Calculated properties

Calculations on tetragonal AlPt₄Si [P4/mmm] with r²SCAN yield a cell volume V of 93.84 Å³, a number of formula units Z of 1 and a volume per atom of 15.64 Å³.
Calculations on hexagonal Mn₃Ti₂Zr₃ [P6₃/mcm] with r²SCAN yield a cell volume V (16 atoms) of 295.4 Å³.
With r2SCANh, we obtain for AgAlS2 [P3m1] a unit cell volume of 73.20 Å³ and a number of atoms in the cell of 4.
With r²SCAN, we obtain for cubic NbRu₂Zr [Fm3̄m] a conventional cell volume of 263.7 Å³, a number of atoms in the cell of 16 and a volume per atom of 16.48 Å³.